* Cd3Be2O5 (Cmc21): r²SCAN D$_{calc}$ 6.31 g/cm3, signed distance to the hull of all other phases (positive above) 100 meV per atom, cohesive energy 4.35 eV/atom